First-principles data

With DFT-PBE, we obtain for PrFe6Ge6 (Cmcm) a cell volume V of 759.7 Å³ and a number of formula units Z of 4.

Calculations on KGaSnS4 (I-4, #82) with TM yield a cell volume V of 375.0 Å³, a number of atoms in the cell of 14 and a volume per atom of 26.79 Å³.

With r2SCAN+D4, we obtain for LaSBr (lanthanum sulfide bromide) (P21/c, #14) a cell volume V of 356.4 Å³ and a number of atoms in the cell of 12.

Calculations on WN2 (tungsten dinitride) (P-6m2, #187) with DFT (r2SCAN) yield a cell volume V (3 atoms) of 28.73 Å³ and a volume per atom of 9.577 Å³.